Computed values

AgBiC$_2$O$_6$ [C2/c, #15]
functional: r2SCAN
remark: elastically unstable
elastic tensor component C$_{11}$: 103 GPa
elastic tensor component C$_{12}$: 52.3 GPa
elastic tensor component C$_{13}$: 48.1 GPa
elastic tensor component C$_{22}$: 45.2 GPa
elastic tensor component C$_{23}$: 33.4 GPa
elastic tensor component C$_{33}$: 128 GPa

AgF$_4$Sr [I4/mcm, #140]
functional: r2SCAN
elastic tensor component C$_{11}$: 92.2 GPa
elastic tensor component C$_{12}$: 49.6 GPa
elastic tensor component C$_{13}$: 52.1 GPa
elastic tensor component C$_{33}$: 118 GPa
elastic tensor component C$_{44}$: 27.4 GPa
elastic tensor component C$_{66}$: 30.6 GPa

La5Ni4 [C2/m]
functional: r2SCAN
elastic tensor component C$_{11}$: 46.4 GPa
elastic tensor component C$_{12}$: 27.9 GPa
elastic tensor component C$_{13}$: 32.1 GPa
elastic tensor component C$_{22}$: 82.4 GPa
elastic tensor component C$_{23}$: 36.0 GPa
elastic tensor component C$_{33}$: 55.4 GPa

LaMgCo2Ge2 [P4mm]
functional: r2SCAN
elastic tensor component C$_{11}$: 166 GPa
elastic tensor component C$_{12}$: 28.6 GPa
elastic tensor component C$_{13}$: 54.1 GPa
elastic tensor component C$_{33}$: 104 GPa
elastic tensor component C$_{44}$: 30.0 GPa
elastic tensor component C$_{66}$: 49.3 GPa

CuN$_4$Na$_2$O$_{12}$ [P2$_1$/c, #14]
functional: r2SCAN
elastic tensor component C$_{11}$: 34.7 GPa
elastic tensor component C$_{12}$: 16.2 GPa
elastic tensor component C$_{13}$: 12.3 GPa
elastic tensor component C$_{22}$: 42.9 GPa
elastic tensor component C$_{23}$: 20.6 GPa
elastic tensor component C$_{33}$: 46.5 GPa

YbNiSi2 [Cmcm]
functional: r2SCAN
elastic tensor component C$_{11}$: 183 GPa
elastic tensor component C$_{12}$: 75.4 GPa
elastic tensor component C$_{13}$: 45.9 GPa
elastic tensor component C$_{22}$: 189 GPa
elastic tensor component C$_{23}$: 105 GPa
elastic tensor component C$_{33}$: 232 GPa

MnO$_{12}$P$_4$ [P2$_1$, #4]
functional: r²SCAN+U and HSE06
elastic tensor component C$_{44}$: 22.1 GPa
elastic tensor component C$_{55}$: 27.6 GPa
elastic tensor component C$_{66}$: 35.8 GPa
elastic tensor component C$_{15}$: 15.0 GPa
elastic tensor component C$_{25}$: -2.7 GPa
elastic tensor component C$_{35}$: 11.3 GPa

Rh$_2$SiTa [I4/mmm, #139]
functional: r2SCAN
elastic tensor component C$_{11}$: 293 GPa
elastic tensor component C$_{12}$: 277 GPa
elastic tensor component C$_{13}$: 197 GPa
elastic tensor component C$_{33}$: 389 GPa
elastic tensor component C$_{44}$: 72.9 GPa
elastic tensor component C$_{66}$: 134 GPa

MgCd4O5 [I-4]
functional: r2SCAN
elastic tensor component C$_{11}$: 132 GPa
elastic tensor component C$_{12}$: 94.2 GPa
elastic tensor component C$_{13}$: 105 GPa
elastic tensor component C$_{33}$: 125 GPa
elastic tensor component C$_{44}$: 36.7 GPa
elastic tensor component C$_{66}$: 27.4 GPa

PdRhSn$_4$Sr$_2$ [Amm2, #38]
functional: r2SCAN
elastic tensor component C$_{44}$: 20.0 GPa
elastic tensor component C$_{55}$: 22.2 GPa
elastic tensor component C$_{66}$: 53.6 GPa

Hg$_3$Rb$_2$S$_8$Sn$_2$ [P2$_1$/c, #14]
functional: r²SCAN+rVV10
elastic tensor component C$_{46}$: 1.2 GPa

GePtSi [P2$_1$/c, #14]
functional: r2SCAN
elastic tensor component C$_{44}$: 28.9 GPa
elastic tensor component C$_{55}$: 41.5 GPa
elastic tensor component C$_{66}$: 52.3 GPa
elastic tensor component C$_{15}$: 17.9 GPa
elastic tensor component C$_{25}$: -28.6 GPa
elastic tensor component C$_{35}$: -13.4 GPa

Eu2SiO3Cl2 [I4/m]
functional: r2SCAN
elastic tensor component C$_{11}$: 126 GPa
elastic tensor component C$_{12}$: 52.6 GPa
elastic tensor component C$_{13}$: 34.6 GPa
elastic tensor component C$_{33}$: 93.1 GPa
elastic tensor component C$_{44}$: 15.9 GPa
elastic tensor component C$_{66}$: 26.1 GPa

vanadium diantimonide (VSb$_2$) [C2/m, #12]
functional: r2SCAN
elastic tensor component C$_{11}$: 182 GPa
elastic tensor component C$_{12}$: 50.8 GPa
elastic tensor component C$_{13}$: 14.7 GPa
elastic tensor component C$_{22}$: 140 GPa
elastic tensor component C$_{23}$: 60.2 GPa
elastic tensor component C$_{33}$: 148 GPa

Al$_5$Ga$_3$ [Fmmm, #69]
functional: r2SCAN
elastic tensor component C$_{44}$: 24.2 GPa
elastic tensor component C$_{55}$: 10.7 GPa
elastic tensor component C$_{66}$: 24.4 GPa

Cu2SrGeSi [I4mm, no. 107]
functional: r2SCAN
elastic tensor component C$_{11}$: 173 GPa
elastic tensor component C$_{12}$: 29.4 GPa
elastic tensor component C$_{13}$: 55.1 GPa
elastic tensor component C$_{33}$: 150 GPa
elastic tensor component C$_{44}$: 60.4 GPa
elastic tensor component C$_{66}$: 43.5 GPa